Compound, Symmetry, Case, Theory, Result, lab value
AgMg3Y4, "P4/mmm, tetragonal", -, r2SCAN, energy above hull 6 meV/atom; cohesive energy 3.22 eV/atom; states at Fermi level 0.81 per eV per atom; unenhanced Sommerfeld coefficient 15.28 mJ/(mol K²); density 4.17 g/cm³, -
AuCuRhMg, "Pmmm, orthorhombic", -, r2SCAN, energy above hull 15 meV/atom; cohesive energy 3.93 eV/atom; states at Fermi level 0.57 per eV per atom; unenhanced Sommerfeld coefficient 5.40 mJ/(mol K²); density 11.04 g/cm³; formation energy with spin-orbit coupling -0.323 eV/atom, -
Sn2Pd, "Fm-3m, cubic", -, r2SCAN, lowest optical phonon at the zone centre (negative if imaginary) 127.1 cm⁻¹; mean linear thermal expansion coefficient at 300 K 13.76 10⁻⁶/K; mean Grüneisen parameter at 300 K 2.085; heat capacity at constant pressure at 300 K 75.60 J/(mol K); entropy at 298.15 K 128.91 J/(mol K), -
InAg3Ba, "I4mm, tetragonal", -, r2SCAN, energy above hull 46 meV/atom; cohesive energy 2.86 eV/atom; states at Fermi level 0.40 per eV per atom; unenhanced Sommerfeld coefficient 4.75 mJ/(mol K²); density 7.30 g/cm³, -
Al3Cu2Ba, "Cmcm, orthorhombic", -, "r²SCAN+rVV10, harmonic", ratio of the lowest phonon gap's upper edge to its lower (1 if there is no gap) by r2SCAN 1.02; zero-point energy by r2SCAN 36.3 meV per atom; vibrational entropy at 298 K by r2SCAN 181.8 J/(mol K), -
PtAgAu4, Cmc21, -, r2SCAN, energy above hull 25 meV/atom; cohesive energy 3.72 eV/atom; states at Fermi level 0.33 per eV per atom; unenhanced Sommerfeld coefficient 4.74 mJ/(mol K²); density 17.69 g/cm³; formation energy with spin-orbit coupling -0.012 eV/atom, -
Co7Ir, "Fm-3m, cubic", -, PBEsol+DMFT, electronic heat capacity coefficient γ 103.28 mJ/(mol K²), -
Sn2Al3NiLa3, "P-62m, hexagonal", -, r2SCAN, energy above hull 122 meV/atom; cohesive energy 4.39 eV/atom; states at Fermi level 0.61 per eV per atom; unenhanced Sommerfeld coefficient 12.87 mJ/(mol K²); density 5.95 g/cm³; formation energy with spin-orbit coupling -0.645 eV/atom, -
Al5GaN6, "P31m, trigonal", -, r2SCAN, lowest optical phonon at the zone centre (negative if imaginary) 212.8 cm⁻¹; mean linear thermal expansion coefficient at 300 K 3.043 10⁻⁶/K; mean Grüneisen parameter at 300 K 0.796; heat capacity at constant pressure at 300 K 184.0 J/(mol K); entropy at 298.15 K 126.6 J/(mol K), -
D019 Ti3In, P63/mmc, "(10-10) surface, 5.1 Å film", PBEsol+DMFT, electronic heat capacity coefficient γ 10.592 mJ/(mol K²), -
SnSiP, "Cmcm, orthorhombic", -, r²SCAN+rVV10, energy above hull 74 meV/atom; cohesive energy 3.98 eV/atom; states at Fermi level 0.16 per eV per atom; unenhanced Sommerfeld coefficient 1.14 mJ/(mol K²); density 4.33 g/cm³; formation energy with spin-orbit coupling -0.038 eV/atom, -
LiSr3Be3B3O9F4, "R3m, rhombohedral", -, r2SCAN, isochoric heat capacity (50 K) 60 J/(mol K); isochoric heat capacity (100 K) 159 J/(mol K); isochoric heat capacity (200 K) 290 J/(mol K); isochoric heat capacity (298 K) 373 J/(mol K); isochoric heat capacity (600 K) 492 J/(mol K); isochoric heat capacity (1000 K) 540 J/(mol K), -
InCuY2S4, "Cmcm, orthorhombic", -, r2SCAN, isochoric heat capacity (50 K) 64.0 J/(mol K); isochoric heat capacity (100 K) 124.8 J/(mol K); isochoric heat capacity (200 K) 172.8 J/(mol K); isochoric heat capacity (298 K) 186.4 J/(mol K); isochoric heat capacity (600 K) 196.0 J/(mol K); isochoric heat capacity (1000 K) 198.4 J/(mol K), -
Bi2AgZr6, "P-62m, hexagonal", -, r2SCAN, energy above hull 23 meV/atom; cohesive energy 4.91 eV/atom; states at Fermi level 0.76 per eV per atom; unenhanced Sommerfeld coefficient 16.11 mJ/(mol K²); density 8.56 g/cm³; formation energy with spin-orbit coupling -0.266 eV/atom, -
2H-WSe2, P63/mmc, -, r²SCAN+rVV10, vibrational entropy (50 K) 7.8 J/(mol K); vibrational entropy (100 K) 27.6 J/(mol K); vibrational entropy (200 K) 64.8 J/(mol K); vibrational entropy (298 K) 91.5 J/(mol K); vibrational entropy (600 K) 141.6 J/(mol K); vibrational entropy (1000 K) 179.4 J/(mol K), "standard entropy 103.2 J/(mol K) (298 K, from 1460-1600 K data, uncertainty 33, vapour pressure)"
AuAg3, "Pmmm, orthorhombic", -, r2SCAN, energy above hull 9 meV/atom; cohesive energy 3.06 eV/atom; states at Fermi level 0.26 per eV per atom; unenhanced Sommerfeld coefficient 2.48 mJ/(mol K²); density 12.48 g/cm³; formation energy with spin-orbit coupling -0.049 eV/atom, -
CuVGe2, "P4/nmm, tetragonal", -, r2SCAN, energy above hull 66 meV/atom; cohesive energy 4.18 eV/atom; states at Fermi level 0.30 per eV per atom; unenhanced Sommerfeld coefficient 2.84 mJ/(mol K²); density 7.75 g/cm³, -
Nb2CuTe4, "C2/m, monoclinic", -, r2SCAN, energy above hull 77 meV/atom; cohesive energy 4.09 eV/atom; states at Fermi level 0.48 per eV per atom; unenhanced Sommerfeld coefficient 7.98 mJ/(mol K²); density 7.54 g/cm³; formation energy with spin-orbit coupling -0.397 eV/atom, -
Ga5Ir6Zr, "Cmmm, orthorhombic", -, r2SCAN, energy above hull 50 meV/atom; cohesive energy 5.78 eV/atom; states at Fermi level 0.23 per eV per atom; unenhanced Sommerfeld coefficient 6.6 mJ/(mol K²); density 15.17 g/cm³; formation energy with spin-orbit coupling -0.535 eV/atom, -
Ni2Al3:Pd (3 Pd_Ni per 8 Ni sites), -, -, r2SCAN, volume change on forming from the elements 0.12 %; heat of formation -0.6907 eV/atom; energy above competing phases 0.0137 eV/atom, -
ordered Sr0.5Ca0.5Sn3, "R-3m, rhombohedral", -, r2SCAN, energy above hull 73 meV/atom; cohesive energy 3.29 eV/atom; states at Fermi level 0.41 per eV per atom; unenhanced Sommerfeld coefficient 3.84 mJ/(mol K²); density 6.08 g/cm³; formation energy with spin-orbit coupling -0.359 eV/atom, -
In2MgSr4, "R-3m, rhombohedral", -, r2SCAN, energy above hull 50 meV/atom; cohesive energy 2.29 eV/atom; states at Fermi level 0.81 per eV per atom; unenhanced Sommerfeld coefficient 13.44 mJ/(mol K²); density 3.75 g/cm³, -
CoAgP, "F-43m, cubic", -, PBEsol+DMFT, electronic heat capacity coefficient γ 16.323 mJ/(mol K²), -
TaCuF6, "R-3, rhombohedral", -, r2SCAN, vibrational entropy (50 K) 40.0 J/(mol K); vibrational entropy (100 K) 95.2 J/(mol K); vibrational entropy (200 K) 182.4 J/(mol K); vibrational entropy (298 K) 245.6 J/(mol K); vibrational entropy (600 K) 372.8 J/(mol K); vibrational entropy (1000 K) 471.2 J/(mol K), -
Pt5CaAs2, "Immm, orthorhombic", -, r2SCAN, energy above hull 116 meV/atom; cohesive energy 5.06 eV/atom; states at Fermi level 0.54 per eV per atom; unenhanced Sommerfeld coefficient 10.24 mJ/(mol K²); density 13.73 g/cm³; formation energy with spin-orbit coupling -0.500 eV/atom, -
nickel(II) telluride (NiTe), "R-3m, rhombohedral", -1% [1-100] uniaxial strain, PBEsol+DMFT, electronic heat capacity coefficient γ 3.984 mJ/(mol K²), -
Al3VZr2, "R-3m, rhombohedral", "[0001] axis strained by +2.4%, remaining dimensions unchanged", PBEsol+DMFT, electronic heat capacity coefficient γ 27.186 mJ/(mol K²), -
ZnNa2Si2O6, "Fdd2, orthorhombic", -, r2SCAN, isochoric heat capacity (50 K) 31 J/(mol K); isochoric heat capacity (100 K) 84 J/(mol K); isochoric heat capacity (200 K) 153 J/(mol K); isochoric heat capacity (298 K) 192 J/(mol K); isochoric heat capacity (600 K) 244 J/(mol K); isochoric heat capacity (1000 K) 262 J/(mol K), -
In2MgSr8, "Immm, orthorhombic", -, r2SCAN, energy above hull 72 meV/atom; cohesive energy 2.09 eV/atom; states at Fermi level 0.49 per eV per atom; unenhanced Sommerfeld coefficient 12.8 mJ/(mol K²); density 3.44 g/cm³, -
TaRuAl, I4mm, on the lattice of MoRuAl, PBEsol+DMFT, electronic heat capacity coefficient γ 5.478 mJ/(mol K²), -
CuCoP, "F-43m, cubic", lattice fixed to that of CoCuAs, PBEsol+DMFT, electronic heat capacity coefficient γ 11.694 mJ/(mol K²), -
TiLuO3 perovskite, -, -, r²SCAN+U, isochoric heat capacity (50 K) 16.0 J/(mol K); isochoric heat capacity (100 K) 39.5 J/(mol K); isochoric heat capacity (200 K) 78.5 J/(mol K); isochoric heat capacity (298 K) 98.0 J/(mol K); isochoric heat capacity (600 K) 117.0 J/(mol K); isochoric heat capacity (1000 K) 122.0 J/(mol K), -